{"compound": "Zr7O11N2", "space_group": "P1", "method": "r²SCAN", "remark": "signs depend on the cell's orientation", "piezoelectric charge constant (d11) [pC/N]": -3.1, "piezoelectric charge constant (d12) [pC/N]": -0.9, "piezoelectric charge constant (d13) [pC/N]": 0.4, "piezoelectric charge constant (d14) [pC/N]": -2.4, "piezoelectric charge constant (d15) [pC/N]": -6.2, "piezoelectric charge constant (d16) [pC/N]": -4.8}
{"compound": "La2AgP2O", "space_group": "C2/m", "system": "interstitial H, in the growth that favours it most", "method": "r2SCAN with HSE06 band edges", "E_form (EF at midgap) [eV]": 1.50}